Computed values

When ZnInGeAs₃ (Cm) is calculated with HSE06 + spin-orbit coupling, the 300 K conductivity-to-relaxation-time ratio (undoped) is 0.0051 ×10¹⁸ per Ω m s, the 600 K conductivity-to-relaxation-time ratio (undoped) is 0.17 ×10¹⁸ per Ω m s and the 900 K conductivity-to-relaxation-time ratio (undoped) is 0.76 ×10¹⁸ per Ω m s.
When NaInSe₂ (R3̄m) is calculated with r²SCAN + spin-orbit coupling, the intrinsic electrical conductivity in the a direction divided by the relaxation time at 900 K is 0.0032 ×10¹⁸ per Ω m s and the σc/τ (undoped, 900 K) is 0.0015 ×10¹⁸ per Ω m s.
When BaV₂O₆ (barium metavanadate) (P3̄1m) is calculated with r²SCAN + spin-orbit coupling, the intrinsic electrical conductivity in the a direction divided by the relaxation time at 900 K is 0.00017 ×10¹⁸ per Ω m s and the σc/τ (undoped, 900 K) is 6e-05 ×10¹⁸ per Ω m s.
We ran r²SCAN + spin-orbit coupling on Sb₂AsS₂ (C2/m) (remark: The undoped crystal's own electrons and holes change the coefficient by 10 μV/K or more up to 10¹⁸ per cm³ at 600 K and up to 10¹⁹ at 900 K, and the second set's often at heavier doping and lower temperature too. Those values, of which some even have their sign reversed, hang on the gap, and on giving electrons and holes the same relaxation time. r2SCAN usually makes a gap too narrow. HSE06 gives these bands a gap of 0.59 eV) and found that its 300 K conductivity-to-relaxation-time ratio (undoped) is 0.0019 ×10¹⁸ per Ω m s, its 600 K conductivity-to-relaxation-time ratio (undoped) is 0.14 ×10¹⁸ per Ω m s and its 900 K conductivity-to-relaxation-time ratio (undoped) is 0.72 ×10¹⁸ per Ω m s.
When BaAg₂GeS₄ (I4̄2m) is calculated with r²SCAN + spin-orbit coupling, the 600 K conductivity-to-relaxation-time ratio (undoped) is 0.00011 ×10¹⁸ per Ω m s and the 900 K conductivity-to-relaxation-time ratio (undoped) is 0.0059 ×10¹⁸ per Ω m s.
We ran r²SCAN + spin-orbit coupling on Sr₂ZnSbP (P2₁/m) (remark: The undoped crystal's own electrons and holes change the coefficient by 10 μV/K or more up to 10¹⁸ per cm³ at 900 K, and the second set's often at heavier doping and lower temperature too. Those values hang on the gap, and on giving electrons and holes the same relaxation time. r2SCAN usually makes a gap too narrow. HSE06 gives these bands a gap of 0.97 eV) and found that its 600 K conductivity-to-relaxation-time ratio (undoped) is 0.011 ×10¹⁸ per Ω m s and its 900 K conductivity-to-relaxation-time ratio (undoped) is 0.17 ×10¹⁸ per Ω m s.
We ran r²SCAN + spin-orbit coupling on antiperovskite rubidium auride oxide (remark: The undoped crystal's own electrons and holes change the coefficient by 10 μV/K or more up to 10¹⁹ per cm³ at 300 K, up to 10²⁰ at 600 K and up to 10²¹ at 900 K, and the second set's often at heavier doping and lower temperature too. Those values, of which some even have their sign reversed, hang on the gap, and on giving electrons and holes the same relaxation time. r2SCAN usually makes a gap too narrow. HSE06 gives these bands a gap of 0.94 eV) and found that its 300 K conductivity-to-relaxation-time ratio (undoped) is 0.15 ×10¹⁸ per Ω m s, its 600 K conductivity-to-relaxation-time ratio (undoped) is 2.7 ×10¹⁸ per Ω m s and its 900 K conductivity-to-relaxation-time ratio (undoped) is 8.5 ×10¹⁸ per Ω m s.
We ran r²SCAN + spin-orbit coupling on ZnO (zinc(II) oxide) (P6₃mc) (remark: The undoped crystal's own electrons and holes change the coefficient by 10 μV/K or more up to 10¹⁸ per cm³ at 900 K, and the second set's often at heavier doping and lower temperature too. Those values hang on the gap, and on giving electrons and holes the same relaxation time. r2SCAN usually makes a gap too narrow) and found that its 600 K conductivity-to-relaxation-time ratio (undoped) is 0.00012 ×10¹⁸ per Ω m s and its 900 K conductivity-to-relaxation-time ratio (undoped) is 0.0086 ×10¹⁸ per Ω m s.
We ran HSE06 + spin-orbit coupling on CaZrN₂ (R3̄m) and found that its 900 K conductivity-to-relaxation-time ratio (undoped) is 0.0018 ×10¹⁸ per Ω m s.
We ran HSE on half-Heusler DyNiSb and found that its 300 K conductivity-to-relaxation-time ratio (undoped) is 0.00091 ×10¹⁸ per Ω m s, its 600 K conductivity-to-relaxation-time ratio (undoped) is 0.18 ×10¹⁸ per Ω m s and its 900 K conductivity-to-relaxation-time ratio (undoped) is 1.3 ×10¹⁸ per Ω m s.
We ran r²SCAN + spin-orbit coupling on ZrNb₃O₆ (R3̄) (remark: The undoped crystal's own electrons and holes change the coefficient by 10 μV/K or more up to 10¹⁸ per cm³ at 900 K, and the second set's often at heavier doping and lower temperature too. Those values hang on the gap, and on giving electrons and holes the same relaxation time. r2SCAN usually makes a gap too narrow. HSE06 gives these bands a gap of 1.93 eV) and found that its intrinsic electrical conductivity in the a direction divided by the relaxation time at 600 K is 9.3e-05 ×10¹⁸ per Ω m s, its intrinsic electrical conductivity in the a direction divided by the relaxation time at 900 K is 0.0062 ×10¹⁸ per Ω m s, its σc/τ (undoped, 600 K) is 5.5e-05 ×10¹⁸ per Ω m s and its σc/τ (undoped, 900 K) is 0.0037 ×10¹⁸ per Ω m s.
We ran r²SCAN + spin-orbit coupling on W₃MoSe₄S₄ (P6̄m2) (remark: The undoped crystal's own electrons and holes change the coefficient by 10 μV/K or more up to 10¹⁹ per cm³ at 900 K, and the second set's often at heavier doping and lower temperature too. Those values hang on the gap, and on giving electrons and holes the same relaxation time. r2SCAN usually makes a gap too narrow. HSE06 gives these bands a gap of 0.95 eV) and found that its 600 K conductivity-to-relaxation-time ratio (undoped) is 0.0053 ×10¹⁸ per Ω m s and its 900 K conductivity-to-relaxation-time ratio (undoped) is 0.093 ×10¹⁸ per Ω m s.